DFT results

[PET-OMAD-S (machine-learned potential)] YScTe [P4/nmm]: volume of the conventional unit cell = 145.0 Å³, number of formula units Z = 2, volume per atom = 24.17 Å³
[PBEsol] HfTa2VO8 [C222]: volume of the conventional unit cell = 307.8 Å³, number of formula units Z = 2
[PET-OMat-S (machine-learned potential)] Rh2PtTi4 [R-3m]: volume of the conventional unit cell (hexagonal axes, Z = 3) = 344.7 Å³, volume per atom = 16.41 Å³
[revPBE] Ge3C [P-4m2]: volume of the conventional unit cell = 71.15 Å³, number of formula units Z = 1
[rev-vdW-DF2] ZrPtS2Te2 [Pm]: volume of the conventional unit cell (6 atoms) = 143.6 Å³
[r²SCAN+rVV10] TiSe2 [P63mc]: volume of the conventional unit cell (Z = 2) = 134.7 Å³
[PET-MAD-S 1.6 (machine-learned potential)] HfPd6Al [Amm2]: volume of the conventional unit cell (48 atoms) = 729.1 Å³
[r²SCAN] BaHfN2 [P4/nmm]: volume of the conventional unit cell (8 atoms) = 143.4 Å³